DFT results

Q: What does r2SCAN give for YMoSi (Pnma)?
A: The formation energy from the elements is -0.56 eV/atom.

Task: estimate the PBEsol+SOC result for CrFe<sub>5</sub>Tl<sub>2</sub> (I4/mmm).
Answer: electronic DOS in a window of about ±0.2 eV centered on the Fermi energy 0.814 states/eV per atom, largest atomic spin magnetic moment 2.429 μ_B and largest single-atom μ<sub>orb</sub> (magnitude) 0.063 μ_B

Task: estimate the HSE06 result for RuAs (P6<sub>3</sub>/mmc).
Answer: calculated electronic band gap 0.00 eV

Task: estimate the r2SCAN + SOC result for Ag<sub>3</sub>TeS<sub>3</sub>I (R3m).
Answer: spin-splitting energy ΔE (VB) 26 meV, SOC-induced conduction-band spin splitting 0.00 meV and spin-splitting coefficient α<sub>CB</sub> 0.17 eV Å

Task: estimate the r2SCAN+rVV10 result for TlTaH<sub>2</sub>Cl<sub>8</sub> (P-1).
Answer: electric field gradient V<sub>zz</sub> at H 2.16 ×10²¹ V/m², H quadrupolar asymmetry parameter η<sub>Q</sub> 0.02, modulus of the hydrogen nuclear quadrupole coupling e²Qq/h 0.149 MHz and position of the highest-frequency peak in the hydrogen NQR spectrum 0.113 MHz

Task: estimate the r2SCAN+rVV10 result for TlInSnBr4 (Cmcm).
Answer: E above hull 123 meV per atom, E<sub>coh</sub> per atom 2.80 eV/atom, crystallographic density D<sub>x</sub> 4.76 g/cc and energy of formation including the spin-orbit interaction -0.708 eV/atom

Task: estimate the r2SCAN+rVV10 result for AgAlCl<sub>4</sub> (I-4).
Answer: bulk modulus B<sub>0</sub> 13 GPa

Q: What does r2SCAN give for La<sub>3</sub>RhSn<sub>3</sub> (C2/m)?
A: The calculated electronic band gap is 0.00 eV.

Task: estimate the PBEsol result for Cd<sub>2</sub>SnSiAs<sub>4</sub> (I-42m).
Answer: electronic DOS in a window of about ±0.2 eV centered on the Fermi energy 0.106 states/eV per atom

Task: estimate the PET-OMat-S+D3(BJ) (machine-learned potential) result for RbLiSe (P4/nmm) (+2.4% uniaxial deformation along [100]) (remark: without LO-TO splitting).
Answer: ω<sub>max</sub>(Γ) 353 cm⁻¹

Q: What does r2SCAN+DMFT at 600 K with a fixed double counting, paramagnetic give for Mn<sub>3</sub>CoSi<sub>4</sub> (R3) (double counting: fixed, bands: r2scan, kelvin: 600)?
A: The E<sub>g</sub> (DMFT, paramagnetic) is 0.0 eV and the long-time μ<sub>loc</sub> (DMFT) is 0.45 μ_B.

Q: What does RPA+ on r2SCAN's orbitals give for diffusion of the Mg<sub>Zr</sub>-v<sub>Zr</sub> complex in ZrO<sub>2</sub> (monoclinic, q = -6) (remark: The guest and the vacancy have formal charges of one sign, so they may repel, and be kept together only by the definition; this method missed its lab check)?
A: The E<sub>m</sub> along [0 0 1] is 1.93 eV.